* Cs2Au2GeS4 [Fddd]: r2SCAN+rVV10 number of 4p electrons per germanium atom in filled states 2.2, number of 3p electrons per sulfur atom in filled states 4.8, centre of gravity of the occupied S 3p states with respect to the top of the valence band -2.15 eV
* MnPt3Se8 [R-3m, #166]: r2SCAN+rVV10 number of 3d electrons per manganese atom in filled states 5.3, centre of gravity of the occupied Mn 3d states with respect to the top of the valence band -3.55 eV, number of 5d electrons per platinum atom in filled states 8.4, centre of gravity of the occupied Pt 5d states with respect to the top of the valence band -4.19 eV, number of 4p electrons per selenium atom in filled states 4.3, centre of gravity of the occupied Se 4p states with respect to the top of the valence band -3.38 eV
* Fe2P2O7 [P21/c, #14]: r2SCAN+U number of 3d electrons per iron atom in filled states 6.2, centre of gravity of the occupied Fe 3d states with respect to the top of the valence band -3.34 eV, number of 3p electrons per phosphorus atom in filled states 1.0, centre of gravity of the occupied P 3p states with respect to the top of the valence band -6.96 eV, number of 2p electrons per oxygen atom in filled states 4.9, centre of gravity of the occupied O 2p states with respect to the top of the valence band -4.79 eV
* Zr11Pt4Zn9 [Cmmm, #65]: r2SCAN number of 4d electrons per zirconium atom in filled states 3.3, centroid of the occupied Zr 4d PDOS (EF = 0) -2.11 eV, number of 5d electrons per platinum atom in filled states 8.8, centroid of the occupied Pt 5d PDOS (EF = 0) -4.41 eV, number of 3d electrons per zinc atom in filled states 9.9, centroid of the occupied Zn 3d PDOS (EF = 0) -7.23 eV
* Fr2Ba2(CO3)3 [I213]: r2SCAN number of 5p electrons per barium atom in filled states 5.9, centre of gravity of the occupied Ba 5p states with respect to the top of the valence band -10.61 eV, number of 2p electrons per carbon atom in filled states 1.4, centre of gravity of the occupied C 2p states with respect to the top of the valence band -5.73 eV, number of 2p electrons per oxygen atom in filled states 4.9, centre of gravity of the occupied O 2p states with respect to the top of the valence band -2.82 eV
* YSc2Ni [Pnma, #62]: r2SCAN number of 4d electrons per yttrium atom in filled states 2.3, centroid of the occupied Y 4d PDOS (EF = 0) -1.39 eV, number of 3d electrons per scandium atom in filled states 1.8, centroid of the occupied Sc 3d PDOS (EF = 0) -1.20 eV, number of 3d electrons per nickel atom in filled states 8.9, centroid of the occupied Ni 3d PDOS (EF = 0) -2.18 eV
* Sc3PtZn [Cmcm, #63]: r2SCAN number of 3d electrons per scandium atom in filled states 1.9, centroid of the occupied Sc 3d PDOS (EF = 0) -1.73 eV, number of 5d electrons per platinum atom in filled states 9.0, centroid of the occupied Pt 5d PDOS (EF = 0) -3.77 eV, number of 3d electrons per zinc atom in filled states 9.9, centroid of the occupied Zn 3d PDOS (EF = 0) -7.43 eV
* C10H19NO [P21, #4]: r2SCAN+rVV10 number of 2p electrons per nitrogen atom in filled states 3.8, centre of gravity of the occupied N 2p states with respect to the top of the valence band -4.75 eV
* Rb5PtO2Se [P4/mmm, #123]: r2SCAN+rVV10 number of 4p electrons per selenium atom in filled states 5.3, centre of gravity of the occupied Se 4p states with respect to the top of the valence band -1.92 eV
* Mg3Mn4S8 [C2/m]: r2SCAN number of 3d electrons per manganese atom in filled states 5.2, centroid of the occupied Mn 3d PDOS (EF = 0) -3.55 eV, number of 3p electrons per sulfur atom in filled states 5.1, centroid of the occupied S 3p PDOS (EF = 0) -3.52 eV
* Cr3Ni5 [Cmmm, #65]: r2SCAN number of 3d electrons per chromium atom in filled states 5.1, centroid of the occupied Cr 3d PDOS (EF = 0) -2.05 eV, number of 3d electrons per nickel atom in filled states 8.8, centroid of the occupied Ni 3d PDOS (EF = 0) -2.17 eV
* C9H16N2O4S [P21, #4]: r2SCAN+rVV10 number of 2p electrons per nitrogen atom in filled states 3.9, centre of gravity of the occupied N 2p states with respect to the top of the valence band -5.09 eV, number of 3p electrons per sulfur atom in filled states 1.9, centre of gravity of the occupied S 3p states with respect to the top of the valence band -6.86 eV
* Y8CuZn2 [C2/m, #12]: r2SCAN number of 4d electrons per yttrium atom in filled states 2.2, centroid of the occupied Y 4d PDOS (EF = 0) -1.27 eV, number of 3d electrons per copper atom in filled states 9.7, centroid of the occupied Cu 3d PDOS (EF = 0) -3.07 eV, number of 3d electrons per zinc atom in filled states 9.9, centroid of the occupied Zn 3d PDOS (EF = 0) -7.27 eV
* CsNdHgSe3 [Cmcm, #63]: r2SCAN+rVV10 number of 5p electrons per cesium atom in filled states 6.0, centre of gravity of the occupied Cs 5p states with respect to the top of the valence band -7.96 eV, number of 5d electrons per neodymium atom in filled states 1.9, number of 5d electrons per mercury atom in filled states 9.9, centre of gravity of the occupied Hg 5d states with respect to the top of the valence band -6.61 eV, number of 4p electrons per selenium atom in filled states 4.9
* Na5AgGe2S7 [C2/c, #15]: r2SCAN number of 4d electrons per silver atom in filled states 9.9, centre of gravity of the occupied Ag 4d states with respect to the top of the valence band -2.79 eV, number of 4s electrons per germanium atom in filled states 1.2, centre of gravity of the occupied Ge 4s states with respect to the top of the valence band -10.17 eV, number of 4p electrons per germanium atom in filled states 2.2, number of 3p electrons per sulfur atom in filled states 4.9
* La3Ir3Ga8 [Immm, #71]: r2SCAN number of 4s electrons per gallium atom in filled states 1.0, centroid of the occupied Ga 4s PDOS (EF = 0) -6.72 eV, number of 4p electrons per gallium atom in filled states 2.1, centroid of the occupied Ga 4p PDOS (EF = 0) -3.27 eV